Simulation summary

| compound | symmetry | method | electron band mass [m0] |
|---|---|---|---|
| rhombohedral KTaBr3Cl3 | R3m | r2SCAN+rVV10 | 1.60 |
| monoclinic Li4CuCo5O12 | C2/m | r2SCAN+U | 22.00 |
| alpha-SnSe | Pnma | vdW-DF2 | 0.22 |
| K2PbHgF8 | P2/m | DFT-r2SCAN | 1.10 |